Task: estimate the r2SCAN result for hexagonal ZrCuAl (#189).
Answer: plasma frequency 1.88 eV, rms Fermi velocity ⟨v_F²⟩^(1/2) 2.47 ×10⁵ m/s, resistivity–mean free path product (ρλ) 36.4 ×10⁻¹⁶ Ω m², ħω_p,min 1.87 eV, max. plasma freq. 1.88 eV and ρλ along the most favorable axis 35.9 ×10⁻¹⁶ Ω m²